{"formula": "La4ZnGaO", "sg": "Cmcm", "xc": "r²SCAN", "absorptive part of the interband relative permittivity at 0.5 eV": 18, "absorptive part of the interband relative permittivity at 0.75 eV": 32, "absorptive part of the interband relative permittivity at 1 eV": 35, "absorptive part of the interband relative permittivity at 1.25 eV": 35, "absorptive part of the interband relative permittivity at 1.5 eV": 27, "absorptive part of the interband relative permittivity at 2 eV": 18}
{"formula": "Ti6Cu4InPb5", "sg": "Amm2", "xc": "r²SCAN+rVV10", "average volume per atom [Å^3/atom]": 18.3}
{"formula": "Sr4HfO6", "sg": "R-3c", "case": "interstitial Co", "xc": "r²SCAN, against HSE06's band edges", "depth of the donor charge transition level from the CBM [eV]": 2.36, "acceptor level above the VBM [eV]": 5.12, "energy separation between the deepest defect level and the nearest band edge [eV]": 2.62}
{"formula": "CdHg3Te4", "sg": "P-43m", "xc": "PBEsol", "lattice thermal conductivity at 300 K, averaged over x, y and z [W/(m·K)]": 1.484, "isotopically pure lattice thermal conductivity κ_pure at 300 K, averaged over x, y and z [W/(m·K)]": 1.489}
{"formula": "AuSnO(BO3)", "sg": "Pnma", "xc": "r²SCAN+rVV10", "density [g/cm³]": 7.07, "energy relative to competing phases [meV per atom]": 233, "cohesion energy [eV per atom]": 5.11}
{"formula": "Mg2Zn3Ga4", "sg": "Fmmm", "case": "Cd replacing Ga, 1 out of 16", "xc": "PET-OMat-S (machine-learned potential)", "substitution energy [eV]": 0.04}
{"formula": "SmRu4Sn6", "sg": "I-42m", "xc": "r²SCAN", "real permittivity ε′ at 633 nm": 11, "imaginary part of the dielectric function at 633 nm": 15}
{"formula": "Sr3BiN", "sg": "Pm-3m", "case": "at T = 300 K", "xc": "r²SCAN+rVV10", "cubic anharmonic force as a percentage of the harmonic force at classical thermal displacements": 15, "percentage of the inverse lifetime of heat-carrying phonons due to four-phonon collisions": 15, "percentage contribution of tunneling to thermal conductivity": 7}
{"formula": "TaIrRhNi", "sg": "Pmmm", "xc": "HSEsol", "computed bandgap [eV]": 0.00}
{"formula": "Nb3RhIr2", "sg": "P4/mmm", "xc": "r²SCAN", "elastic stiffness C11 [GPa]": 429, "elastic stiffness C12 [GPa]": 147, "elastic stiffness C13 [GPa]": 192, "elastic stiffness C33 [GPa]": 440, "elastic stiffness C44 [GPa]": 123, "elastic stiffness C66 [GPa]": 42.0}
{"formula": "Hf5Zn3", "sg": "P4/mmm", "xc": "HSE06", "N(E) within ~0.2 eV of EF [states/eV per atom]": 0.422}
{"formula": "Sb2TeSe2", "sg": "R-3m", "xc": "HSE06", "computed bandgap [eV]": 0.73}
{"formula": "Ti3Nb3Ge4", "sg": "C2", "case": "Ga replacing Ge (site 2 of 3), 1 out of 12", "xc": "r²SCAN", "substitution energy [eV]": 0.28}
{"formula": "BaZn(CO3)F2", "sg": "P6_3/m", "case": "K replacing Ba, growth conditions most conducive to defect formation", "xc": "r²SCAN with HSE06 band edges", "remark": "further charges may be stable", "midgap formation energy [eV]": -0.51}
{"formula": "Os3As2", "sg": "P-3m1", "xc": "PET-OMat-S (machine-learned potential)", "average volume per atom [Å^3/atom]": 15.9}
{"formula": "Sr6CaHf(BO3)6", "sg": "R-3", "xc": "r²SCAN", "electron band mass [m0]": 1.10}
{"formula": "SrMn2As2", "sg": "I4/mmm", "case": "(101) face, terminated by As over Mn, from the bulk band edges", "xc": "HSE06", "E_vac − E_VBM [eV]": 5.03}
{"formula": "Tm6UO12", "sg": "R-3", "case": "Tm on U's site", "xc": "HSE06", "remark": "further charges may be stable; 4f levels left out", "charge-state transition level (3−/−) referenced to the VBM [eV]": 1.37, "charge-state transition level (3−/−) under the CBM [eV]": 2.35}
{"formula": "I4/mmm Na2HgO2(110) on F-43m InP(110)", "xc": "r²SCAN+rVV10 with HSE06 band edges", "valence-band offset (film minus the substrate) [eV]": -2.40, "conduction-band offset (film minus the substrate) [eV]": -0.99}
{"formula": "TiRhIrPt", "sg": "Pmmm", "xc": "r²SCAN", "ωp [eV]": 5.40, "Fermi velocity vF (rms) [×10⁵ m/s]": 6.14, "product of resistivity and mean free path [×10⁻¹⁶ Ω m²]": 10.8, "lowest Drude plasma frequency [eV]": 5.14, "Drude plasma energy (maximum over directions) [eV]": 5.68, "ρλ along the most favorable axis [×10⁻¹⁶ Ω m²]": 9.87}
{"formula": "Li3Sb(110) grown on cubic BN(110)", "xc": "r²SCAN+rVV10 with HSE06 band edges", "valence-band offset (film minus the substrate) [eV]": 2.95, "conduction-band offset (film minus the substrate) [eV]": -1.81}
{"formula": "AuGeSe3", "sg": "C2/m", "xc": "r²SCAN+rVV10", "DOS(EF) [per eV per atom]": 0.39}
{"formula": "MgH2 (magnesium hydride)", "sg": "Cmce", "xc": "HSE06+D3", "HSE06 maximum zone-center phonon frequency without the non-analytical term correction [1/cm]": 1149}
{"formula": "Tl2O3 (thallium(III) oxide)", "sg": "Ia-3", "xc": "HSE06", "formation energy per atom [eV per atom]": -0.58, "expt.": "formation enthalpy = -390.37 kJ/mol, or -0.80918 eV/atom (298 K)"}
{"formula": "V2Fe5", "sg": "I4/mmm", "xc": "r²SCAN", "DOS(EF) [per eV per atom]": 0.59}
{"formula": "V2O(PO4)", "sg": "I41/amd", "xc": "r²SCAN", "average volume per atom [Å^3/atom]": 11.2}
{"formula": "RbPrSe2(0001)/CaF2(111) interface", "xc": "r²SCAN+rVV10", "W_sep [J/m2]": 0.13, "minimum distance across the interface d_min [Å]": 2.80, "interface dipole [eV]": 0.05}
{"formula": "HfSn2SiO8", "sg": "I-4m2", "xc": "PBEsol", "c13 [GPa]": 131.9, "c33 [GPa]": 431.4, "c44 [GPa]": 39.10, "VRH Poisson's ratio": 0.355, "longitudinal sound velocity vl (polycrystalline) [km s⁻¹]": 6.331, "transverse acoustic velocity vT in polycrystalline form [km s⁻¹]": 2.997}
{"formula": "YTiSi2O7", "sg": "C2", "xc": "r²SCAN+U", "largest phonon frequency in the Brillouin zone [1/cm]": 1100, "highest LO phonon frequency at Γ [1/cm]": 1100, "average phonon wavenumber [1/cm]": 466, "first-moment Debye temperature [K]": 894, "largest phonon band gap [1/cm]": 145, "phonon zero-point energy EZP [meV per atom]": 86.7}
{"formula": "CaAgSn2S4", "sg": "P2/m", "xc": "r²SCAN", "ωp [eV]": 2.73, "Fermi velocity vF (rms) [×10⁵ m/s]": 5.27, "product of resistivity and mean free path [×10⁻¹⁶ Ω m²]": 37.3, "lowest Drude plasma frequency [eV]": 2.42, "Drude plasma energy (maximum over directions) [eV]": 2.96, "ρλ along the most favorable axis [×10⁻¹⁶ Ω m²]": 33.6}
{"formula": "Ca3Ag3Zn8", "sg": "Immm", "xc": "r²SCAN", "K0 [GPa]": 65}
{"formula": "K4Ti2NH2OF15", "sg": "P1", "xc": "r²SCAN", "computed bandgap [eV]": 3.22}